| crystal | symmetry | theory | result |
|---|---|---|---|
| HgGeTeO6 | P312 | HSE06 | unit cell volume (9 atoms) 111.4 Å³ |
| WCd6 | Fm-3m, cubic | LDA | unit cell volume (Z = 4) 559.1 Å³ |
| CsCoCl3 (cesium cobalt trichloride) | P63/mmc, hexagonal | PBE | unit cell volume 281.8 Å³; number of atoms in the cell 10 |
| Pt3Cu2Ga | C2/m, monoclinic | r2SCAN | unit cell volume 337.9 Å³; number of atoms in the cell 24; volume per atom 14.08 Å³ |